First-principles data

Bi2B8O15 (bismuth octaborate) (P-1)
functional: r²SCAN
strongest infrared line: 1259 cm-1
strongest infrared line's intensity: 3481 km/mol
total infrared intensity: 26189 km/mol
highest polar longitudinal frequency: 1558 cm-1

ThRu (Cmcm)
functional: r²SCAN
unscreened plasma energy of free electrons: 4.27 eV
least unscreened plasma energy over polarisations: 2.63 eV
lowest plasmon: 13.24 eV
sunlight absorbed by an opaque piece: 38 %
daylight through a 10 nm film: 16 %
width of hyperbolic range: 0.00 eV